Simulation summary

| crystal | space group | functional | result |
|---|---|---|---|
| PtAu2Ga6 | Immm | r²SCAN | interband ε2 (0.5 eV) 53; interband ε2 (0.75 eV) 38; interband ε2 (1 eV) 27; interband ε2 (1.25 eV) 20; interband ε2 (1.5 eV) 14; interband ε2 (2 eV) 11 |
| Ta6RhSb | Pm-3 | r²SCAN | states at the Fermi level 1.15 per eV per atom |